First-principles data

Crystal  Symmetry  System  Functional  Remark  Result
Mg2Pt3Ga  R-3m  -  r²SCAN  -  elastic constant (C11) 278 GPa; elastic constant (C12) 97.1 GPa; elastic constant (C13) 89.4 GPa; elastic constant (C33) 280 GPa; elastic constant (C44) 46.4 GPa; elastic constant (C14) 15.9 GPa
GdLa$_{2}$O$_{3}$  Immm  -  r²SCAN  -  largest atomic moment 6.90 μB; magnetisation 0.00 T; size of the spin polarisation at Fermi level 0.00 %; lead of parallel spins over the best other order -13 meV per magnetic atom
Ga$_{3}$Pt$_{5}$  Cmmm  (1 1 0) surface, top layer a half layer of Ga, then Pt and, on the other side, top layer a half layer of Ga, then 2 Pt  r²SCAN  -  mean surface energy 1.21 J/m²; mean tensile surface stress averaged over directions 1.7 N/m
Hg$_{2}$KBr$_{4}$  P1  -  r2SCAN+rVV10  -  nearest neighbours (Hg–Br) 2.47 Å; nearest neighbours (K–Br) 3.25 Å
BaZnB2O5  C2  -  r²SCAN  -  highest phonon frequency 1475 cm-1; highest longitudinal phonon frequency at gamma 1472 cm-1; mean phonon frequency 506 cm-1; Debye temperature of the mean phonon frequency 970 K; widest phonon gap 154 cm-1; zero point energy 94.0 meV/atom
GaIrLi$_{2}$  F$\bar{4}$3m  -  r²SCAN  -  mean Bader basin volume (Li) 3.1 Å³; mean Bader basin volume (Ir) 29.6 Å³; mean Bader basin volume (Ga) 16.5 Å³
BeFe$_{8}$B$_{15}$  P1  -  r²SCAN  -  bulk modulus 312 GPa
Al$_{8}$GaRh$_{2}$  C2/m  -  r²SCAN  -  states at the Fermi level 0.24 per eV per atom
Zr3Pd2PtIn3  P-62m  -  r²SCAN  -  states at the Fermi level per eV per atom of its element (Zr 4d) 0.61; states at the Fermi level per eV per atom of its element (Pd 4d) 0.16; states at the Fermi level per eV per atom of its element (Pt 5d) 0.098; states at the Fermi level per eV per atom of its element (In 5s) 0.013; states at the Fermi level per eV per atom of its element (In 5p) 0.12
ZnNi$_{3}$La$_{2}$P$_{4}$  P$\bar{4}$m2  -  r²SCAN  -  mean Bader charge (La) 1.57 e; mean Bader charge (Ni) -0.06 e; mean Bader charge (Zn) 0.48 e; mean Bader charge (P) -0.86 e
Pt$_{3}$Ca$_{5}$  I4/mcm  (1 1 0) surface, top layer a half layer of Ca$_{2}$Pt$_{2}$, then 2 Ca  r²SCAN  -  surface energy 0.9 J/m²
Ga$_{3}$CuAs$_{2}$Te$_{2}$  P$\bar{4}$m2  -  r2SCAN+rVV10  -  elastic constant (C11) 121 GPa; elastic constant (C12) 26.7 GPa; elastic constant (C13) 49.4 GPa; elastic constant (C33) 98.9 GPa; elastic constant (C44) 45.7 GPa; elastic constant (C66) 24.4 GPa
Sn$_{2}$La$_{6}$C  Fm$\bar{3}$m  -  r²SCAN  -  states at the Fermi level 0.71 per eV per atom
NpScMg$_{2}$N$_{4}$  P2/m  -  r²SCAN  -  hole mass (along b) 3.8 m_e; hole mass (at 2° from c) 4.8 m_e
Co$_{2}$ZrSb$_{2}$  I4/mmm  -  HSE12  doubtful: it relaxed to a cell whose proportions differ from the given one's by over 8%  lowest optical phonon at the zone centre (negative if imaginary) -259.6 cm⁻¹
Sc$_{4}$NS$_{3}$  Cmmm  -  r²SCAN  -  absorption of a small sphere in water (400 to 700 nm) 29 μm²/μm³; absorption of a small sphere in water (700 to 1350 nm) 10 μm²/μm³